With HSE06 hybrid DFT, we obtain for 1T-Li2MnO2 a sizes of the largest moments within atomic spheres (Mn) of 4.29 μB.
Calculations on tetragonal Hf2Ni [I4/mcm, no. 140] with r2SCAN meta-GGA yield a nearest neighbours (Ni–Ni) of 2.61 Å and a nearest neighbours (Hf–Ni) of 2.72 Å.
With r2SCAN with HSE06 band edges, we obtain for antisite nitrogen on the gallium sublattice (NGa) in orthorhombic InGaN2 [Pmc2_1, no. 26] an emission width at 300 K (hole capture at charge 0) of 0.40 eV.
With r2SCAN meta-GGA, we obtain for trigonal BaZrTeO6 [P-31c, no. 163] a formation energy of -2.53 eV per atom.